Simulation summary

When scandium titanium silicide (ScTiSi) in P4/nmm, no. 129 (wavelength: 633, thickness: 10) is calculated with PBEsol, the chroma C* is 3, the share of sunlight that a flat surface absorbs is 46 %, the transmittance of daylight through a film 10 nm thick is 22 %, the width of the hyperbolic range of photon energy is 0.00 eV, the contrast of the reflectance between polarisations at 633 nm is 1 points and the mean absorption of a small sphere in water from 400 to 700 nm is 15.7 μm² per μm³.